Calculated properties

crystal & space group & method & n-type pinning energy below the conduction band minimum [eV] \\
\hline
AgC3N2H6S & P-1 & r2SCAN+rVV10 with HSE06 band edges & 1.94 \\
Li2SnSe3 & Cc & r2SCAN+rVV10 with HSE06 band edges & -0.04 \\